Calculated properties

## a-Se0.86Te0.09As0.05
r2SCAN+rVV10 results
remark: a learned potential made the glass
lattice vibrational entropy at 300 K: 5.47 k_B per atom
energy of zero-point motion: 23.4 meV/atom

## a-Al0.7Zr0.24Si0.06O1.65
r2SCAN+rVV10 results
remark: a learned potential made the glass
lattice vibrational entropy at 300 K: 1.76 k_B per atom
energy of zero-point motion: 86.0 meV/atom

## a-Sc2O3-Al2O3-SiO2 (molar ratio 12.2:22:65.8)
r2SCAN+rVV10 results
remark: a learned potential made the glass
lattice vibrational entropy at 300 K: 1.74 k_B per atom
energy of zero-point motion: 94.7 meV/atom

## amorphous aluminum magnesium silicon zirconium oxynitride (Mg/(Al+Mg+Si+Zr) = 0.28, Si/(Al+Mg+Si+Zr) = 0.27, Zr/(Al+Mg+Si+Zr) = 0.15, N/(N+O) = 0.5)
r2SCAN+rVV10 results
remark: a learned potential made the glass
lattice vibrational entropy at 300 K: 1.71 k_B per atom
energy of zero-point motion: 88.9 meV/atom